Calculated properties

crystal & symmetry & method & result \\
\hline
Sm2CoPdO6 & P21/c & r2SCAN+U & unit cell volume 237.0 Å³; number of atoms in the cell 20 \\
HfMoC2 & P63/mmc & SG4 & cell volume V (Z = 2) 87.54 Å³; volume per atom 10.94 Å³ \\
Ba2BO3Br & P321 & LDA & volume of the conventional unit cell 160.0 Å³; number of formula units Z 1; volume per atom 22.85 Å³ \\
4H-ZnS & P63mc & PBE & conventional cell volume 161.4 Å³; number of atoms in the cell 8 \\
WMo5N6 & C2/m & PET-MAD-S 1.6 (machine-learned potential) & unit cell volume 239.7 Å³; number of formula units Z 2; volume per atom 9.986 Å³ \\
Ti4AuSiC2 & P-6m2 & HSE06 & volume of the unit cell 105.5 Å³; number of atoms in the cell 8; volume per atom 13.18 Å³ \\
V3Co4Zn & R-3m & PBEsol & volume of the unit cell (hexagonal axes) 275.8 Å³; number of atoms in the cell 24; volume per atom 11.49 Å³ \\
GeGaSbSe & P3m1 & HSE06+D3(BJ) & cell volume 104.1 Å³; number of atoms in the cell 4; volume per atom 26.02 Å³ \\
Ga3SbS3 & Cm & PBEsol & unit-cell volume 347.2 Å³; number of atoms in the cell 14 \\
Cu (copper) & Fm-3m & PBE & unit cell volume 47.77 Å³; number of atoms in the cell 4 \\
NiSe & R3m & r2SCAN+rVV10 & unit cell volume (hexagonal axes) 283.3 Å³; number of formula units Z 9 \\
Pb2HfTiO6 & P4/mmm & PBEsol & conventional cell volume 130.5 Å³; number of atoms in the cell 10 \\
HfAuZn2 & Fm-3m & PBEsol & cell volume (Z = 4) 255.0 Å³ \\
ZnSiPSb & R3m & PET-MAD-S 1.6 (machine-learned potential) & unit cell volume (hexagonal axes, Z = 3) 279.8 Å³; volume per atom 23.32 Å³ \\
AgH4C2N3S2 & P21/c & SevenNet-0+D3(BJ) (machine-learned potential) & cell volume V (48 atoms) 598.9 Å³ \\
HfSi2O6 & Cm & PBEsol & volume of the unit cell 175.5 Å³; number of formula units Z 2; volume per atom 9.750 Å³ \\